Calculated properties

When C16H12FeN8 in #15 is calculated with r²SCAN+rVV10, the electron effective mass along a direction 5° from [101] is 7.3 m₀, the me* along b is 28 m₀ and the electron effective mass along a direction 12° from [10−1] is 36 m₀. We ran r²SCAN+U on Mg2NiO3 (magnesium nickel oxide) in #164 and found that its effective mass of electrons in the (001) plane is 2.2 m₀ and its electron effective mass me* along the c direction is 2.9 m₀.